{"formula": "SrNiF6", "sg": "R-3m", "xc": "DFT (LDA)", "volume of the conventional unit cell (hexagonal axes) [Å³]": 270.3, "number of formula units Z": 3, "volume per atom [Å³]": 11.26}
{"formula": "Ta3Cu2Al3", "sg": "P3m1", "xc": "DFT-PBEsol", "volume of the conventional unit cell [Å³]": 129.7, "number of atoms in the cell": 8}
{"formula": "Sc5Ni2Au3Sn3Bi2", "sg": "Imm2", "xc": "DFT-HSE06", "volume of the conventional unit cell [Å³]": 646.5, "number of atoms in the cell": 30}
{"formula": "Ca6MgCd3Ga2", "sg": "I4mm", "xc": "DFT-PBEsol", "volume of the conventional unit cell [Å³]": 626.4, "number of formula units Z": 2}
{"formula": "BaAgCuSb2", "sg": "P4/nmm", "xc": "DFT (LDA)", "volume of the conventional unit cell (10 atoms) [Å³]": 238.1}
{"formula": "Pd3Bi2AlI2", "sg": "I-4m2", "xc": "PBE+D3(BJ)", "volume of the conventional unit cell [Å³]": 392.3, "number of formula units Z": 2}
{"formula": "ZnTa2O6", "sg": "P-3", "xc": "DFT-HSE06", "volume of the conventional unit cell (9 atoms) [Å³]": 105.2}
{"formula": "Y4Ir3Au", "sg": "P4/mmm", "xc": "DFT-PBEsol", "volume of the conventional unit cell (8 atoms) [Å³]": 161.0}
{"formula": "SrAlGa4", "sg": "P6/mmm", "xc": "rMS-RPBEl", "volume of the conventional unit cell (Z = 1) [Å³]": 126.3}
{"formula": "KSi3As3", "sg": "Cmc2_1", "xc": "r²SCAN+rVV10", "volume of the conventional unit cell (Z = 4) [Å³]": 714.8}
{"formula": "alpha-As2Te3", "sg": "C2/m", "xc": "r²SCAN+D4+SOC", "volume of the conventional unit cell [Å³]": 590.3, "number of atoms in the cell": 20}
{"formula": "double perovskite Ca2MgIrO6", "xc": "DFT-r2SCAN", "volume of the conventional unit cell (Z = 2) [Å³]": 228.6, "volume per atom [Å³]": 11.43}
{"formula": "Na3VF6", "sg": "C2/m", "xc": "r²SCAN+U", "volume of the conventional unit cell (Z = 2) [Å³]": 254.4, "volume per atom [Å³]": 12.72}
{"formula": "BeGa2O4", "sg": "I-42d", "xc": "DFT-r2SCAN", "volume of the conventional unit cell (Z = 4) [Å³]": 281.1, "volume per atom [Å³]": 10.04}
{"formula": "phenakite-type Li2BeF4", "xc": "r²SCAN+rVV10", "volume of the conventional unit cell (hexagonal axes, 126 atoms) [Å³]": 1341}
{"formula": "CsBi2CuSe4", "sg": "Cmc2_1", "xc": "r²SCAN+rVV10", "volume of the conventional unit cell (Z = 4) [Å³]": 927.0}